[r2SCAN] Ba1 Cu1 Rh2 (R3m, rhombohedral): calculated band gap Eg = 0.00 eV
[HSE06 with spin–orbit coupling] silicon phosphide (R-3m, rhombohedral), free carriers (electrons): 300 K Seebeck coefficient when doped to 1e+18 carriers per cubic centimeter = -548 μV K⁻¹, 300 K Seebeck coefficient when doped to 1e+19 carriers per cubic centimeter = -352 μV K⁻¹, 300 K Seebeck coefficient when doped to 1e+20 carriers per cubic centimeter = -172 μV K⁻¹, 300 K Seebeck coefficient when doped to 1e+21 carriers per cubic centimeter = -65 μV K⁻¹
[r²SCAN+rVV10] Mg1 Na1 Sb1 (P4/nmm, tetragonal): electron effective mass for density of states calculations = 1.1 m_0, conduction band effective density of states Nc at 300 K = 2.9e+19 cm^-3, energy distance from the lowest conduction band to the next = 0.00 eV, hole mass = 0.47 m_0, mh* (DOS) = 2.6 m_0, effective density of states at the valence band edge at 300 K = 1.1e+20 cm^-3
[r²SCAN+rVV10] amorphous Hf36Nb29Y29Si6 oxide (remark: a learned potential made the glass): specific heat capacity in the harmonic approximation at 100 K = 0.153 J/g·K, specific heat capacity in the harmonic approximation at 150 K = 0.232 J/g·K, specific heat capacity in the harmonic approximation at 200 K = 0.293 J/g·K, specific heat capacity in the harmonic approximation at 250 K = 0.339 J/g·K, specific heat capacity in the harmonic approximation at 300 K = 0.372 J/g·K, specific heat capacity in the harmonic approximation at 400 K = 0.416 J/g·K
[r²SCAN+U] sodium iron phosphate (Pnma, orthorhombic): energy above the convex hull = 0.0 meV/atom, D_calc = 3.72 g/cm^3 [observed: density = 3.66 g/cm³ (maricite, measured specific gravity, natural mineral)]
[r²SCAN shifted to the HSE06 gap with spin–orbit coupling] LiBiF4 (I41/a): absorption threshold for vertical transitions at α = 1 μm⁻¹ = 5.62 eV, calculated absorption onset energy minus bandgap = 0.20 eV, absorption threshold for vertical transitions at α = 10 μm⁻¹ = 5.96 eV, absorption coefficient at 589 nm from direct transitions = 0.00 per μm, theoretical maximum power conversion efficiency of a 0.5 μm thick solar cell from direct absorption = 0.0 %
[r2SCAN] bismuth oxytelluride (I4/mmm, tetragonal): percent a-axis strain at 1% volumetric strain = 0.24, percent expansion of the c axis for 1% volume expansion = 0.52
[PBEsol] Y-124 (Y124): isotropic shear modulus = 47.1 GPa, isotropic Young's modulus = 125 GPa, Poisson's ratio of a randomly oriented polycrystal = 0.329, C11 = 278 GPa, C12 = 86.4 GPa, C13 = 116 GPa
[r2SCAN] Ag1 Ca1 Ge2 Pd1 (I-4m2, tetragonal): bulk modulus = 87 GPa
[r2SCAN] Au3 Bi1 In4 Sr2 (P-4m2, tetragonal): reflectivity for light of wavelength 450 nm = 55 %, reflectivity for light of wavelength 550 nm = 56 %, reflectivity for light of wavelength 633 nm = 60 %, reflectivity for light of wavelength 650 nm = 62 %
[r²SCAN with HSE06 band edges] manganese tetraphosphide (Cc, monoclinic), C substituting for P (C_P), site 4a at 0.29 0.06 0.52, in the growth that favours it most: midgap formation energy = 1.58 eV
[r2SCAN] Ba1 Cu1 O3 Y1 (Cmcm, orthorhombic): E_form = -2.63 eV atom⁻¹
[r²SCAN+rVV10] K1 S1 Si1 Te2 Tl1 (C2/m, monoclinic): 3p-projected electron count per K site in the occupied bands = 6.0, band center ε_3p − E_VBM of occupied K states = -13.97 eV, 6s-projected electron count per Tl site in the occupied bands = 1.9, band center ε_6s − E_VBM of occupied Tl states = -4.61 eV, 6p-projected electron count per Tl site in the occupied bands = 1.1, 3p-projected electron count per Si site in the occupied bands = 2.3
[r²SCAN+rVV10] F7 Fr1 Hg2 (Cmmm, orthorhombic): N(EF) with SOC = 0.26 per eV per atom
[r2SCAN] In15 Mg4 Sr1 (P4/mmm, tetragonal): calculated band gap Eg = 0.00 eV
[HSE06] BaSn3S4 (Pm): calculated minimum direct band gap = 1.27 eV